Q: What does r2SCAN + SOC give for holes in monoclinic RbLaW2O8 (space group C2/m) (remark: The holes are so heavy that they may hop rather than move in bands, which the calculation assumes)?
A: The thermoelectric power at 600 K and a carrier density of 1e+18 cm⁻³ is 758 uV/K, the thermoelectric power at 600 K and a carrier density of 1e+19 cm⁻³ is 560 uV/K, the thermoelectric power at 600 K and a carrier density of 1e+20 cm⁻³ is 361 uV/K and the thermoelectric power at 600 K and a carrier density of 1e+21 cm⁻³ is 162 uV/K.

Q: What does HSE06 + SOC give for holes in monoclinic BaSr5Te6 (space group C2/m)?
A: The thermoelectric power at 600 K and a carrier density of 1e+18 cm⁻³ is 555 uV/K, the thermoelectric power at 600 K and a carrier density of 1e+19 cm⁻³ is 358 uV/K, the thermoelectric power at 600 K and a carrier density of 1e+20 cm⁻³ is 175 uV/K and the thermoelectric power at 600 K and a carrier density of 1e+21 cm⁻³ is 55 uV/K.

Q: What does HSE06 + SOC give for holes in KNaGeO3 (space group Pna21) (remark: The holes are so heavy that they may hop rather than move in bands, which the calculation assumes)?
A: The thermoelectric power at 600 K and a carrier density of 1e+18 cm⁻³ is 814 uV/K, the thermoelectric power at 600 K and a carrier density of 1e+19 cm⁻³ is 616 uV/K, the thermoelectric power at 600 K and a carrier density of 1e+20 cm⁻³ is 417 uV/K and the thermoelectric power at 600 K and a carrier density of 1e+21 cm⁻³ is 217 uV/K.

Q: What does HSE06 + SOC give for electrons in orthorhombic BaZnF4 (space group Cmc21)?
A: The thermoelectric power at 600 K and a carrier density of 1e+18 cm⁻³ is -499 uV/K, the thermoelectric power at 600 K and a carrier density of 1e+19 cm⁻³ is -303 uV/K and the thermoelectric power at 600 K and a carrier density of 1e+20 cm⁻³ is -128 uV/K.

Task: estimate the HSE06 + SOC result for electrons in TlHgCl3 (space group Pnma).
Answer: thermoelectric power at 600 K and a carrier density of 1e+18 cm⁻³ -626 uV/K, thermoelectric power at 600 K and a carrier density of 1e+19 cm⁻³ -428 uV/K, thermoelectric power at 600 K and a carrier density of 1e+20 cm⁻³ -232 uV/K and thermoelectric power at 600 K and a carrier density of 1e+21 cm⁻³ -55 uV/K

Task: estimate the HSE06 + SOC result for holes in monoclinic Ag3PO4 (space group C2/c).
Answer: thermoelectric power at 600 K and a carrier density of 1e+18 cm⁻³ 699 uV/K, thermoelectric power at 600 K and a carrier density of 1e+19 cm⁻³ 501 uV/K, thermoelectric power at 600 K and a carrier density of 1e+20 cm⁻³ 304 uV/K and thermoelectric power at 600 K and a carrier density of 1e+21 cm⁻³ 120 uV/K

Task: estimate the HSE06 + SOC result for electrons in α-Ge3N4.
Answer: thermoelectric power at 600 K and a carrier density of 1e+18 cm⁻³ -417 uV/K, thermoelectric power at 600 K and a carrier density of 1e+19 cm⁻³ -225 uV/K and thermoelectric power at 600 K and a carrier density of 1e+20 cm⁻³ -77 uV/K

Task: estimate the HSE06 + SOC result for holes in orthorhombic Sr2ScInS5 (space group Cmc21).
Answer: thermoelectric power at 600 K and a carrier density of 1e+18 cm⁻³ 623 uV/K, thermoelectric power at 600 K and a carrier density of 1e+19 cm⁻³ 426 uV/K, thermoelectric power at 600 K and a carrier density of 1e+20 cm⁻³ 240 uV/K and thermoelectric power at 600 K and a carrier density of 1e+21 cm⁻³ 102 uV/K

Q: What does r2SCAN + SOC give for holes in T2-MgAl2C2?
A: The thermoelectric power at 600 K and a carrier density of 1e+18 cm⁻³ is 669 uV/K, the thermoelectric power at 600 K and a carrier density of 1e+19 cm⁻³ is 471 uV/K, the thermoelectric power at 600 K and a carrier density of 1e+20 cm⁻³ is 273 uV/K and the thermoelectric power at 600 K and a carrier density of 1e+21 cm⁻³ is 90 uV/K.

Q: What does HSE06 + SOC give for electrons in orthorhombic RhAsS (space group Pca21)?
A: The thermoelectric power at 600 K and a carrier density of 1e+18 cm⁻³ is -692 uV/K, the thermoelectric power at 600 K and a carrier density of 1e+19 cm⁻³ is -494 uV/K, the thermoelectric power at 600 K and a carrier density of 1e+20 cm⁻³ is -305 uV/K and the thermoelectric power at 600 K and a carrier density of 1e+21 cm⁻³ is -155 uV/K.

Task: estimate the HSE06 + SOC result for holes in SrC2O2N2 (space group R3c).
Answer: thermoelectric power at 600 K and a carrier density of 1e+18 cm⁻³ 790 uV/K, thermoelectric power at 600 K and a carrier density of 1e+19 cm⁻³ 591 uV/K, thermoelectric power at 600 K and a carrier density of 1e+20 cm⁻³ 392 uV/K and thermoelectric power at 600 K and a carrier density of 1e+21 cm⁻³ 186 uV/K

Task: estimate the r2SCAN + SOC result for holes in monoclinic BaTe2F10 (space group C2/c).
Answer: thermoelectric power at 600 K and a carrier density of 1e+18 cm⁻³ 794 uV/K, thermoelectric power at 600 K and a carrier density of 1e+19 cm⁻³ 596 uV/K, thermoelectric power at 600 K and a carrier density of 1e+20 cm⁻³ 397 uV/K and thermoelectric power at 600 K and a carrier density of 1e+21 cm⁻³ 198 uV/K